## FeCoGaSi [F4̄3m, cubic]
r²SCAN results
absorption of a small sphere in water (400 to 700 nm): 17 μm²/μm³
absorption of a small sphere in water (700 to 1350 nm): 4.8 μm²/μm³

## Mg₃Ag₄Ga [I4/mmm, tetragonal]
r²SCAN results
absorption of a small sphere in water (400 to 700 nm): 11 μm²/μm³
absorption of a small sphere in water (700 to 1350 nm): 4.3 μm²/μm³